{"compound": "Fe1 Ni9 Pt2", "space_group": "P4/mmm", "method": "r2SCAN", "heat of formation [eV atom⁻¹]": -0.10}
{"compound": "NiCo2O4", "space_group": "P4122", "method": "r²SCAN+U", "heat of formation [eV atom⁻¹]": -1.19}